DFT (r2SCAN) gives Sc3Mg [P4/mmm] an unscreened free-electron (Drude) plasma energy of 2.73 eV, a minimum unscreened plasma energy over polarizations of 2.45 eV, a lowest plasmon energy ħω_pl of 4.86 eV, a spectral width of the transmission window above the plasmon of 0.00 eV, a −ε$_{1}$/ε$_{2}$ at 633 nm of 0.29 and a solar absorptance of an opaque sample of 43 %.
r2SCAN+rVV10 gives Ba2Cu2As3 [Cmcm] an unscreened free-electron (Drude) plasma energy of 2.24 eV, a minimum unscreened plasma energy over polarizations of 0.95 eV, a lowest plasmon energy ħω_pl of 11.89 eV, a solar absorptance of an opaque sample of 63 %, a daylight transmittance of a 10 nm film of 40 % and a hyperbolic bandwidth of 0.00 eV.
DFT (r2SCAN) gives orthorhombic AgPt$_{6}$Mg$_{5}$ [Immm, no. 71] an unscreened free-electron (Drude) plasma energy of 6.53 eV, a minimum unscreened plasma energy over polarizations of 6.34 eV, a −ε$_{1}$/ε$_{2}$ at 633 nm of 0.38, a solar absorptance of an opaque sample of 33 %, a daylight transmittance of a 10 nm film of 27 % and a hyperbolic bandwidth of 0.00 eV.
DFT (r2SCAN) predicts that cubic Ga$_{3}$Zn [Pm$\bar{3}$m, no. 221] has an unscreened free-electron (Drude) plasma energy of 11.44 eV, a lowest plasmon energy ħω_pl of 13.72 eV, a −ε$_{1}$/ε$_{2}$ at 633 nm of 3.6, a solar absorptance of an opaque sample of 8 %, a daylight transmittance of a 10 nm film of 8 % and an average imaginary part of the interband relative permittivity (800–2500 nm) of 90.
r2SCAN+rVV10 predicts that tetragonal BiPtBa$_{2}$N [P4/mmm, no. 123] has an unscreened free-electron (Drude) plasma energy of 4.31 eV, a minimum unscreened plasma energy over polarizations of 0.93 eV, a lowest plasmon energy ħω_pl of 9.88 eV, a solar absorptance of an opaque sample of 54 % and a hyperbolic bandwidth of 2.00 eV.
DFT (r2SCAN) gives SrLaIr2Ga2 [P-3m1] an unscreened free-electron (Drude) plasma energy of 4.30 eV, a minimum unscreened plasma energy over polarizations of 2.98 eV, a lowest plasmon energy ħω_pl of 12.57 eV, a −ε$_{1}$/ε$_{2}$ at 633 nm of 0.14, a solar absorptance of an opaque sample of 42 % and a daylight transmittance of a 10 nm film of 27 %.
DFT (r2SCAN) predicts that hexagonal GaMn$_{3}$ has an unscreened free-electron (Drude) plasma energy of 2.79 eV, a lowest plasmon energy ħω_pl of 14.82 eV, a solar absorptance of an opaque sample of 46 %, a daylight transmittance of a 10 nm film of 30 % and an average imaginary part of the interband relative permittivity (800–2500 nm) of 39.
DFT (r2SCAN) gives Mg3HfPt12 [P4/mmm] an unscreened free-electron (Drude) plasma energy of 4.73 eV, a minimum unscreened plasma energy over polarizations of 3.95 eV, a lowest plasmon energy ħω_pl of 21.18 eV, a solar absorptance of an opaque sample of 36 %, a daylight transmittance of a 10 nm film of 12 % and a hyperbolic bandwidth of 0.00 eV.
DFT (r2SCAN) gives TbB2C2 [P4/mbm] an unscreened free-electron (Drude) plasma energy of 5.28 eV, a lowest plasmon energy ħω_pl of 1.67 eV, a spectral width of the transmission window above the plasmon of 0.00 eV, a −ε$_{1}$/ε$_{2}$ at 633 nm of 0.03, a solar absorptance of an opaque sample of 48 % and a daylight transmittance of a 10 nm film of 66 %.
DFT (r2SCAN) predicts that orthorhombic GaCuMg [Imma, no. 74] has an unscreened free-electron (Drude) plasma energy of 6.25 eV, a minimum unscreened plasma energy over polarizations of 5.70 eV, a lowest plasmon energy ħω_pl of 13.80 eV, a −ε$_{1}$/ε$_{2}$ at 633 nm of 0.87, a solar absorptance of an opaque sample of 26 % and a daylight transmittance of a 10 nm film of 16 %.
DFT (r2SCAN) gives orthorhombic Ni$_{3}$Fe [Cmmm, no. 65] an unscreened free-electron (Drude) plasma energy of 6.91 eV, a minimum unscreened plasma energy over polarizations of 6.60 eV, a lowest plasmon energy ħω_pl of 11.68 eV, a −ε$_{1}$/ε$_{2}$ at 633 nm of 0.45, a solar absorptance of an opaque sample of 31 % and a daylight transmittance of a 10 nm film of 20 %.
r2SCAN+rVV10 predicts that tetragonal Bi$_{4}$CuNiLa$_{2}$ [P$\bar{4}$m2, no. 115] has an unscreened free-electron (Drude) plasma energy of 4.26 eV, a minimum unscreened plasma energy over polarizations of 1.92 eV, a lowest plasmon energy ħω_pl of 13.55 eV, a solar absorptance of an opaque sample of 44 %, a daylight transmittance of a 10 nm film of 29 % and a hyperbolic bandwidth of 0.00 eV.
DFT (r2SCAN) predicts that orthorhombic Au$_{10}$BaSb [Pmmm, no. 47] has an unscreened free-electron (Drude) plasma energy of 4.06 eV, a minimum unscreened plasma energy over polarizations of 3.75 eV, a −ε$_{1}$/ε$_{2}$ at 633 nm of 0.39, a solar absorptance of an opaque sample of 38 %, a daylight transmittance of a 10 nm film of 30 % and a hyperbolic bandwidth of 0.00 eV.
r2SCAN+rVV10 gives orthorhombic Te (tellurium) [Pnnm, no. 58] an unscreened free-electron (Drude) plasma energy of 6.81 eV, a minimum unscreened plasma energy over polarizations of 1.76 eV, a lowest plasmon energy ħω_pl of 5.72 eV, a solar absorptance of an opaque sample of 37 % and a hyperbolic bandwidth of 1.41 eV.
DFT (r2SCAN) gives orthorhombic Pd$_{3}$Se$_{2}$ [Cmcm, no. 63] an unscreened free-electron (Drude) plasma energy of 4.62 eV, a minimum unscreened plasma energy over polarizations of 3.10 eV, a lowest plasmon energy ħω_pl of 17.33 eV, a −ε$_{1}$/ε$_{2}$ at 633 nm of 0.86, a solar absorptance of an opaque sample of 34 % and a daylight transmittance of a 10 nm film of 37 %.
DFT (r2SCAN) predicts that orthorhombic Cd$_{2}$PdCa [Pnma, no. 62] has an unscreened free-electron (Drude) plasma energy of 4.23 eV, a minimum unscreened plasma energy over polarizations of 3.84 eV, a lowest plasmon energy ħω_pl of 8.41 eV, a −ε$_{1}$/ε$_{2}$ at 633 nm of 0.82, a solar absorptance of an opaque sample of 31 % and a daylight transmittance of a 10 nm film of 40 %.
DFT (r2SCAN) gives orthorhombic Ru$_{4}$NbZr$_{3}$ [Pmmm, no. 47] an unscreened free-electron (Drude) plasma energy of 4.44 eV, a minimum unscreened plasma energy over polarizations of 3.52 eV, a lowest plasmon energy ħω_pl of 11.60 eV, a solar absorptance of an opaque sample of 43 %, a daylight transmittance of a 10 nm film of 18 % and a hyperbolic bandwidth of 0.00 eV.
DFT (r2SCAN) predicts that tetragonal Ga$_{8}$PtMg$_{2}$ [P4/mmm, no. 123] has an unscreened free-electron (Drude) plasma energy of 7.02 eV, a minimum unscreened plasma energy over polarizations of 6.50 eV, a lowest plasmon energy ħω_pl of 14.15 eV, a −ε$_{1}$/ε$_{2}$ at 633 nm of 0.86, a solar absorptance of an opaque sample of 19 % and a daylight transmittance of a 10 nm film of 11 %.
DFT (r2SCAN) gives ZnGa5Al4 [I4] an unscreened free-electron (Drude) plasma energy of 7.24 eV, a minimum unscreened plasma energy over polarizations of 7.08 eV, a lowest plasmon energy ħω_pl of 14.13 eV, a −ε$_{1}$/ε$_{2}$ at 633 nm of 1.7, a solar absorptance of an opaque sample of 14 % and a daylight transmittance of a 10 nm film of 9 %.
DFT (r2SCAN) gives monoclinic Sc$_{5}$GeS$_{5}$ [C2/m, no. 12] an unscreened free-electron (Drude) plasma energy of 2.95 eV, a minimum unscreened plasma energy over polarizations of 2.69 eV, a lowest plasmon energy ħω_pl of 0.97 eV, a spectral width of the transmission window above the plasmon of 0.11 eV, a solar absorptance of an opaque sample of 67 % and a daylight transmittance of a 10 nm film of 51 %.
DFT (r2SCAN) predicts that tetragonal CuPtNiHf [I$\bar{4}$m2, no. 119] has an unscreened free-electron (Drude) plasma energy of 4.67 eV, a minimum unscreened plasma energy over polarizations of 4.20 eV, a lowest plasmon energy ħω_pl of 16.26 eV, an interband absorption onset energy of 0.51 eV, a solar absorptance of an opaque sample of 46 % and a daylight transmittance of a 10 nm film of 19 %.
DFT (r2SCAN) predicts that orthorhombic AlPd$_{2}$Pr [Pnma, no. 62] has an unscreened free-electron (Drude) plasma energy of 2.93 eV, a minimum unscreened plasma energy over polarizations of 2.81 eV, a lowest plasmon energy ħω_pl of 12.26 eV, a −ε$_{1}$/ε$_{2}$ at 633 nm of 0.15, a solar absorptance of an opaque sample of 41 % and a daylight transmittance of a 10 nm film of 25 %.
DFT (r2SCAN) gives rhombohedral MgScB [R$\bar{3}$m, no. 166] an unscreened free-electron (Drude) plasma energy of 4.78 eV, a minimum unscreened plasma energy over polarizations of 2.81 eV, a lowest plasmon energy ħω_pl of 15.47 eV, a −ε$_{1}$/ε$_{2}$ at 633 nm of 0.40, a solar absorptance of an opaque sample of 34 % and a daylight transmittance of a 10 nm film of 29 %.
DFT (r2SCAN) gives LaY2Pd4Ga2 [C2/m] an unscreened free-electron (Drude) plasma energy of 3.69 eV, a minimum unscreened plasma energy over polarizations of 2.91 eV, a lowest plasmon energy ħω_pl of 12.29 eV, a −ε$_{1}$/ε$_{2}$ at 633 nm of 0.53, a solar absorptance of an opaque sample of 39 % and a daylight transmittance of a 10 nm film of 40 %.